{"formula": "MnV3Nb2", "sg": "R-3m", "xc": "r2SCAN", "orbital-resolved DOS at E_F for Nb 4d (eV⁻¹ per Nb atom)": 0.28, "orbital-resolved DOS at E_F for V 3d (eV⁻¹ per V atom)": 0.45, "orbital-resolved DOS at E_F for Mn 3d (eV⁻¹ per Mn atom)": 0.39}
{"formula": "InSc2LaN", "sg": "P4/mmm", "xc": "r2SCAN", "electronic DOS in a window of about ±0.2 eV centered on the Fermi energy [states/eV per atom]": 0.535, "unscreened plasma energy averaged over polarisation directions [eV]": 2.782, "intraband plasma energy for polarisation parallel to the basal plane [eV]": 2.825, "Drude ħω_p (c-axis component) [eV]": 2.693, "directionally averaged resistivity–mean free path product [10⁻¹⁶ Ω m²]": 22.15, "(ρλ)_ab [10⁻¹⁶ Ω m²]": 21.34}